HSE06 predicts that actinium nitride (space group Fm3̄m, No. 225) has a net moment of 0.00 μB per atom.

TM gives CaMgVI₆ (space group P312, No. 149) a net moment of 0.33 μB per atom.

r²SCAN gives Ba₅ScO₆ (space group C2/m, No. 12) a net moment of 0.00 μB per atom.

r²SCAN predicts that Ba₂Rh₂Pb (space group Immm, No. 71) has a net moment of 0.00 μB per atom.

r²SCAN+rVV10 gives Mo₃CoP₄ (space group Pm, No. 6) a net moment of 0.00 μB per atom.

PBEsol predicts that MnAuZn6 (space group P4/mmm) (spins ferromagnetic) has a net moment of 0.36 μB per atom.

r²SCAN+rVV10 predicts that MnTaTe₂ (space group Cmce, No. 64) has a net moment of 0.00 μB per atom.

r²SCAN+U gives V2O3(OH) (space group Pm) a net moment of 0.43 μB per atom.

r²SCAN predicts that CuAl₂AsSe₂ (space group I4̄m2, No. 119) has a net moment of 0.00 μB per atom.

r²SCAN+U gives Ca₂ScMoO₆ (space group P2₁/c, No. 14) a net moment of 0.10 μB per atom.

r²SCAN predicts that Sr₂(PO₄)I (space group P2₁/c, No. 14) has a net moment of 0.00 μB per atom.

LAK gives FeMo₃Al₂ (space group P3m1, No. 156) (remark: not the ground state; doubtful) a net moment of 0.35 μB per atom.